First-principles data

## Ho0.5Lu1.5Ge2O7 (space group #92), random solid solution
DFT-HSE06 results
remark: 4f levels left out
calculated bandgap bowing coefficient b: 0.01 eV